DFT results

With LDA, we obtain for a freestanding sheet of SnGeS3 (P21/c, no. 14) (1-layer slab) a cleavage energy Ecl of 0.3 J/m2.
Calculations on a freestanding sheet of Mo2Ti2NbS10 (Cm, no. 8) (1-layer slab) with r²SCAN+D3(BJ) yield a cleavage energy Ecl of 0.5 J/m2.
With r²SCAN+D3(BJ), we obtain for a sheet of HfSSe (C2/c) (1 layer) a cleavage energy Ecl of 0.3 J/m2.
Calculations on a freestanding sheet of Sb2AsS2 (C2/m, no. 12) (3L) with r²SCAN+D3(BJ) yield a cleavage energy Ecl of 0.6 J/m2.